Simulation summary

| Compound | Space group | Theory | Result |
|---|---|---|---|
| YAc2MoO6 | P21/c | r2SCAN+U | hole mass (along b) 2.9 m_e; hole mass (at 3° from a) 5.8 m_e; hole mass (at 3° from the normal to the ab plane) 16 m_e |
| Sr2CaP4 | Fdd2 | r2SCAN+rVV10 | hole mass (along c) 1.4 m_e; hole mass (along b) 1.8 m_e; hole mass (along a) 2.4 m_e |
| CsCO<sub>2</sub>N<sub>5</sub> | No. 15 | r2SCAN meta-GGA | hole mass (along a) 38 m_e; hole mass (along b) 49 m_e |
| Rb<sub>2</sub>NiBr<sub>5</sub> | No. 107 | r2SCAN+U+rVV10 | hole mass (in the ab plane) 1.1 m_e; hole mass (along c) 1.2 m_e |
| AsPS<sub>4</sub> | No. 2 | r2SCAN+rVV10 | hole mass (at 9° from b) 3.8 m_e; hole mass (at 9° from the normal to the bc plane) 4.6 m_e; hole mass (at 2° from the normal to the ab plane) 13 m_e |
| Na<sub>5</sub>Er<sub>4</sub>Si<sub>4</sub>O<sub>16</sub>F | No. 82 | r2SCAN meta-GGA | hole mass (in the ab plane) 20 m_e; hole mass (along c) 4.3 m_e |
| SrHfO<sub>3</sub> | No. 99 | r2SCAN meta-GGA | hole mass (in the ab plane) 2.1 m_e; hole mass (along c) 1.9 m_e |
| hexagonal perovskite Ba<sub>3</sub>MgSb<sub>2</sub>O<sub>9</sub> | - | r2SCAN meta-GGA | hole mass (in the ab plane) 1.9 m_e; hole mass (along c) 3.1 m_e |
| Y<sub>3</sub>Mg<sub>2</sub>VS<sub>8</sub> | No. 166 | r2SCAN meta-GGA | hole mass (in the ab plane) 8.3 m_e; hole mass (along c) 6.8 m_e |
| FrRb<sub>3</sub>I<sub>4</sub> | No. 65 | r2SCAN+rVV10 | hole mass (along a) 2.3 m_e; hole mass (along c) 2.3 m_e; hole mass (along b) 3.8 m_e |
| C24H32N8O6S2 | P-1 | r2SCAN+rVV10 | hole mass (at 14° from [110]) 4.6 m_e; hole mass (at 16° from [1−10]) 25 m_e |
| Na<sub>2</sub>ZnPH | No. 11 | r2SCAN meta-GGA | hole mass (along b) 0.17 m_e; hole mass (at 2° from c) 4.8 m_e; hole mass (at 2° from the normal to the bc plane) 28 m_e |